| compound | space group | functional | remark | result |
|---|---|---|---|---|
| amorphous 62HfO2-20.7ZrO2-8.7Sc2O3-8.7TiO2 (mol%) | - | r2SCAN with HSE06's shift | a learned potential made the glass | computed Tauc gap 4.581 eV; refractive index at 633 nm 2.138 |
| beta-Ca2SiO4 | P21/c | DFT (r2SCAN) | - | band gap's slope at 300 K (by thermal expansion) -0.32 meV/K; band gap's zero point shift (by thermal expansion) -69 meV; band gap's shift at 300 K (by thermal expansion) -131 meV |
| MgHfZn2 | Fm-3m, No. 225 | DFT (PBEsol) | - | lowest optical phonon at the zone centre (negative if imaginary) 144.5 cm⁻¹; electron-phonon coupling constant λ 0.187; electrons' mean free path at 300 K 15.80 nm |
| Sr3Mn2Cu2Sb4 | P-3m1, No. 164 | DFT (r2SCAN) | - | mean spins with what they induce (Mn) 4.73 μB |